Computed values

SrSnWO6 (No. 163) by DFT-r2SCAN → me* 0.86 m_0
FeTiMoO6 (No. 102) by r2SCAN+U → me* 1.90 m_0
La2MgMoO6 (No. 2) by r2SCAN+U → me* 3.10 m_0
Na2CaFeO4 (No. 82) by r2SCAN+U → me* 4.90 m_0
KCeSiS4 (No. 11) by r2SCAN+rVV10 → me* 23.00 m_0
Hf3Si3N8 (No. 146), under biaxial strain of +1.5% in the (0001) plane by MS2 → me* 0.89 m_0
zinc selenite (No. 61) by DFT-r2SCAN → me* 1.30 m_0
strontium monoaluminate (No. 40) by DFT-r2SCAN → me* 0.47 m_0
C2H9N2O5PTi (No. 14) by r2SCAN+U+rVV10 → me* 4.00 m_0
MgMnSe2 (No. 115), under biaxial strain of +2% in the (001) plane by DFT-PBEsol (remark: doubtful) → me* 1.95 m_0
CSe2 (Pnma) by vdW-DF-cx → me* 1.54 m_0
K2CePuO6 (No. 225) by DFT-r2SCAN → me* 22.00 m_0